Simulation summary

Mg3Pd2Hg3 [P-62m] was studied in r2SCAN meta-GGA, where its absorption of a small sphere in water (400 to 700 nm) equals 16 μm²/μm³ and its absorption of a small sphere in water (700 to 1350 nm) equals 2.1 μm²/μm³. Within r2SCAN meta-GGA, tetragonal intermetallic FePdAl₂ [P4/mmm] is found to have an absorption of a small sphere in water (400 to 700 nm) of 17 μm²/μm³ and an absorption of a small sphere in water (700 to 1350 nm) of 6.4 μm²/μm³. hexagonal intermetallic InGa₂ [P6₃/mmc] was studied in r2SCAN meta-GGA, where its absorption of a small sphere in water (400 to 700 nm) equals 2.5 μm²/μm³ and its absorption of a small sphere in water (700 to 1350 nm) equals 0.77 μm²/μm³. orthorhombic intermetallic LaMgIrIn₃ [Pmma] was studied in r2SCAN meta-GGA, where its absorption of a small sphere in water (400 to 700 nm) equals 14 μm²/μm³ and its absorption of a small sphere in water (700 to 1350 nm) equals 3.6 μm²/μm³. Within r2SCAN meta-GGA, tetragonal SrAlGeF [P4/nmm] is found to have an absorption of a small sphere in water (400 to 700 nm) of 2.0 μm²/μm³ and an absorption of a small sphere in water (700 to 1350 nm) of 0.48 μm²/μm³. orthorhombic barium germanide BaGe₆ [Cmcm] was studied in r2SCAN meta-GGA, where its absorption of a small sphere in water (400 to 700 nm) equals 8.0 μm²/μm³ and its absorption of a small sphere in water (700 to 1350 nm) equals 3.5 μm²/μm³. Within r2SCAN meta-GGA, orthorhombic intermetallic Ba₂CaZn₃ [Cmmm] is found to have an absorption of a small sphere in water (400 to 700 nm) of 35 μm²/μm³ and an absorption of a small sphere in water (700 to 1350 nm) of 6.9 μm²/μm³. Sc2CuAg [P4/mmm] was studied in r2SCAN meta-GGA, where its absorption of a small sphere in water (400 to 700 nm) equals 26 μm²/μm³ and its absorption of a small sphere in water (700 to 1350 nm) equals 10 μm²/μm³.